Computed values

With r²SCAN, we obtain for K2CaSi2O5(CO3) (P6322) an electron DOS effective mass of 0.57 m_0, a 300 K effective density of conduction-band states N_C of 1.1e+19 cm⁻³, a ΔE to next CB of 0.17 eV, a hole effective mass m_p* of 1.5 m_0, a hole DOS effective mass of 2.8 m_0 and a N_v at room temperature of 1.2e+20 cm⁻³.
With r²SCAN+U, we obtain for SrMnNpO5 (P-1) an electron DOS effective mass of 2.6 m_0, a 300 K effective density of conduction-band states N_C of 1e+20 cm⁻³, an energy separation to the next conduction band of the same spin of 0.06 eV, an energy of the opposite-spin conduction band minimum above the CBM of 0.39 eV, a hole effective mass m_p* of 3.3 m_0 and a hole DOS effective mass of 2.8 m_0.
Calculations on bartelkeite (PbFeGe3O7(OH)2·H2O) with r²SCAN+U yield an electron DOS effective mass of 0.97 m_0, a 300 K effective density of conduction-band states N_C of 2.4e+19 cm⁻³, an energy separation to the next conduction band of the same spin of 0.00 eV, a hole DOS effective mass of 30 m_0, a N_v at room temperature of 4.1e+21 cm⁻³ and an energy separation to the next valence band of the same spin of 0.00 eV.
Calculations on Rb2YAcO4 (P2/m) with r²SCAN yield an electron DOS effective mass of 0.72 m_0, a 300 K effective density of conduction-band states N_C of 1.5e+19 cm⁻³, a ΔE to next CB of 0.33 eV, a hole effective mass m_p* of 1.2 m_0, a hole DOS effective mass of 1.3 m_0 and a N_v at room temperature of 3.8e+19 cm⁻³.
With r²SCAN, we obtain for Fr3RhH6 (Fm-3m) an electron DOS effective mass of 1.1 m_0, a 300 K effective density of conduction-band states N_C of 2.9e+19 cm⁻³, a ΔE to next CB of 0.00 eV, a hole effective mass m_p* of 30 m_0, a hole DOS effective mass of 34 m_0 and a N_v at room temperature of 4.9e+21 cm⁻³.
With r²SCAN+U+rVV10, we obtain for Mo3SeBr7 (P3m1) an electron DOS effective mass of 2.6 m_0, a 300 K effective density of conduction-band states N_C of 1e+20 cm⁻³, an energy separation to the next conduction band of the same spin of 0.05 eV, an energy of the opposite-spin conduction band minimum above the CBM of 0.31 eV, a hole effective mass m_p* of 5.4 m_0 and a hole DOS effective mass of 5.7 m_0.
Calculations on zinc tellurite (P21/c, monoclinic) with r²SCAN yield an electron DOS effective mass of 0.72 m_0, a 300 K effective density of conduction-band states N_C of 1.5e+19 cm⁻³, a ΔE to next CB of 0.47 eV, a hole effective mass m_p* of 2.1 m_0, a hole DOS effective mass of 3.8 m_0 and a N_v at room temperature of 1.9e+20 cm⁻³.
Calculations on Ag5Br2F5 (P-1) with r²SCAN yield an electron DOS effective mass of 5.6 m_0, a 300 K effective density of conduction-band states N_C of 3.4e+20 cm⁻³, an energy separation to the next conduction band of the same spin of 0.07 eV, a hole effective mass m_p* of 3.4 m_0, a hole DOS effective mass of 8.0 m_0 and a N_v at room temperature of 5.7e+20 cm⁻³.
Calculations on Hf1 Nd2 S5 (Pnma, orthorhombic) with r²SCAN yield an electron DOS effective mass of 0.62 m_0, a 300 K effective density of conduction-band states N_C of 1.2e+19 cm⁻³, a ΔE to next CB of 0.56 eV, a hole effective mass m_p* of 0.67 m_0, a hole DOS effective mass of 0.65 m_0 and a N_v at room temperature of 1.3e+19 cm⁻³.
With r²SCAN+rVV10, we obtain for Cl1 H1 Se1 Zr1 (R3m, rhombohedral) an electron DOS effective mass of 4.5 m_0, a 300 K effective density of conduction-band states N_C of 2.4e+20 cm⁻³, a ΔE to next CB of 0.21 eV, a hole effective mass m_p* of 0.77 m_0, a hole DOS effective mass of 4.0 m_0 and a N_v at room temperature of 2e+20 cm⁻³.
With r²SCAN, we obtain for Be1 F6 Gd1 Tl1 (P21/m, monoclinic) an electron DOS effective mass of 44 m_0, a 300 K effective density of conduction-band states N_C of 7.3e+21 cm⁻³, an energy separation to the next conduction band of the same spin of 0.00 eV, an energy of the opposite-spin conduction band minimum above the CBM of 0.52 eV, a hole effective mass m_p* of 3.2 m_0 and a hole DOS effective mass of 5.8 m_0.
With r²SCAN, we obtain for Co1 Cu2 S4 Si1 (Pmn21, orthorhombic) an electron DOS effective mass of 9.0 m_0, a 300 K effective density of conduction-band states N_C of 6.7e+20 cm⁻³, an energy separation to the next conduction band of the same spin of 0.00 eV, a hole effective mass m_p* of 1.3 m_0, a hole DOS effective mass of 2.1 m_0 and a N_v at room temperature of 7.4e+19 cm⁻³.
Calculations on ordered NaSn0.5Ge0.5Br3 (R3, rhombohedral) with r²SCAN+rVV10 yield an electron DOS effective mass of 4.0 m_0, a 300 K effective density of conduction-band states N_C of 2e+20 cm⁻³, a ΔE to next CB of 0.00 eV, a hole effective mass m_p* of 0.65 m_0, a hole DOS effective mass of 0.62 m_0 and a N_v at room temperature of 1.2e+19 cm⁻³.
Calculations on Ag3 C1 N3 O6 S1 (P-1, triclinic) with r²SCAN yield an electron DOS effective mass of 1.5 m_0, a 300 K effective density of conduction-band states N_C of 4.7e+19 cm⁻³, a ΔE to next CB of 0.18 eV, a hole effective mass m_p* of 2.1 m_0, a hole DOS effective mass of 2.4 m_0 and a N_v at room temperature of 9.3e+19 cm⁻³.
Calculations on Sr2OBr2 (Ibam) with r²SCAN+rVV10 yield an electron DOS effective mass of 0.37 m_0, a 300 K effective density of conduction-band states N_C of 5.6e+18 cm⁻³, a ΔE to next CB of 1.31 eV, a hole effective mass m_p* of 4.4 m_0, a hole DOS effective mass of 6.8 m_0 and a N_v at room temperature of 4.4e+20 cm⁻³.
Calculations on Ca2 O12 Sc6 Sr1 (P-3, trigonal) with r²SCAN yield an electron DOS effective mass of 3.1 m_0, a 300 K effective density of conduction-band states N_C of 1.3e+20 cm⁻³, a ΔE to next CB of 0.85 eV, a hole effective mass m_p* of 3.8 m_0, a hole DOS effective mass of 6.1 m_0 and a N_v at room temperature of 3.7e+20 cm⁻³.
With r²SCAN, we obtain for NaHF2 (Pnnm) an electron DOS effective mass of 0.60 m_0, a 300 K effective density of conduction-band states N_C of 1.2e+19 cm⁻³, a ΔE to next CB of 4.51 eV, a hole effective mass m_p* of 13 m_0, a hole DOS effective mass of 30 m_0 and a N_v at room temperature of 4.1e+21 cm⁻³.
Calculations on RbMnNpBr6 (P-31c) with r²SCAN+U+rVV10 yield an electron DOS effective mass of 17 m_0, a 300 K effective density of conduction-band states N_C of 1.8e+21 cm⁻³, an energy separation to the next conduction band of the same spin of 0.00 eV, a hole DOS effective mass of 15 m_0, a N_v at room temperature of 1.4e+21 cm⁻³ and an energy separation to the next valence band of the same spin of 0.00 eV.
With r²SCAN+rVV10, we obtain for Cs5CuO2Se (P4/mmm) an electron DOS effective mass of 0.72 m_0, a 300 K effective density of conduction-band states N_C of 1.5e+19 cm⁻³, a ΔE to next CB of 1.11 eV, a hole effective mass m_p* of 2.8 m_0, a hole DOS effective mass of 9.5 m_0 and a N_v at room temperature of 7.3e+20 cm⁻³.
Calculations on TlPaCl6 (C2/m) with r²SCAN+rVV10 yield an electron DOS effective mass of 33 m_0, a 300 K effective density of conduction-band states N_C of 4.7e+21 cm⁻³, a ΔE to next CB of 0.18 eV, a hole effective mass m_p* of 1.7 m_0, a hole DOS effective mass of 1.8 m_0 and a N_v at room temperature of 6e+19 cm⁻³.
Calculations on K2 Pu1 S6 Sc2 (C2/m, monoclinic) with r²SCAN+rVV10 yield an electron DOS effective mass of 8.8 m_0, a 300 K effective density of conduction-band states N_C of 6.5e+20 cm⁻³, an energy separation to the next conduction band of the same spin of 0.14 eV, an energy of the opposite-spin conduction band minimum above the CBM of 1.02 eV, a hole effective mass m_p* of 1.3 m_0 and a hole DOS effective mass of 1.2 m_0.
Calculations on GdGaF6 (R-3) with r²SCAN yield an electron DOS effective mass of 45 m_0, a 300 K effective density of conduction-band states N_C of 7.6e+21 cm⁻³, an energy separation to the next conduction band of the same spin of 0.06 eV, an energy of the opposite-spin conduction band minimum above the CBM of 0.78 eV, a hole effective mass m_p* of 7.1 m_0 and a hole DOS effective mass of 12 m_0.
Calculations on As6 Ba1 Pt4 (C2/c, monoclinic) with r²SCAN yield an electron DOS effective mass of 0.54 m_0, a 300 K effective density of conduction-band states N_C of 9.9e+18 cm⁻³, a ΔE to next CB of 0.55 eV, a hole effective mass m_p* of 0.41 m_0, a hole DOS effective mass of 0.67 m_0 and a N_v at room temperature of 1.4e+19 cm⁻³.
With r²SCAN, we obtain for La2 Mg1 O6 Pd1 (P21/c, monoclinic) an electron DOS effective mass of 3.1 m_0, a 300 K effective density of conduction-band states N_C of 1.3e+20 cm⁻³, a ΔE to next CB of 0.00 eV, a hole effective mass m_p* of 3.4 m_0, a hole DOS effective mass of 6.9 m_0 and a N_v at room temperature of 4.5e+20 cm⁻³.